Calculated properties

[r²SCAN+rVV10] Fm-3m LiCl(100) on Pm-3m K3AuO(110), fit 2: work of separation = 0.398 J/m², shortest distance across = 1.75 Å, interface dipole = 1.27 eV
[r²SCAN+rVV10] Pm-3m PdCu3(110) on Ia-3 In2O3(110) (remark: this method failed a lab check: work of separation): work of separation = 2.01 J/m²
[r²SCAN+rVV10] F-43m AlP(110)/Fm-3m PbS(100) stack: work of separation = 0.66 J/m², shortest distance across = 2.27 Å, interface dipole = 1.34 eV
[r²SCAN+rVV10] Fm-3m Au(100) on I-4 ZnGa2S4(100), fit 2 (remark: this method failed a lab check: work of separation): work of separation = 0.911 J/m²